DFT results

Q: What does r2SCAN give for VFe2Zn [Fm-3m, cubic]?
A: The plasma frequency is 4.01 eV, the rms Fermi velocity is 2.44 ×10⁵ m/s, the resistivity times mean free path is 9.34 ×10⁻¹⁶ Ω m² and the spin polarisation of current is 48 %.

Task: estimate the HSE06 + SOC result for conduction-band electrons in ZnGa2S4 [P-42m, tetragonal].
Answer: Seebeck coefficient at 600 K (doping 1e+18 per cm³) -403 μV/K, Seebeck coefficient at 600 K (doping 1e+19 per cm³) -215 μV/K and Seebeck coefficient at 600 K (doping 1e+20 per cm³) -96 μV/K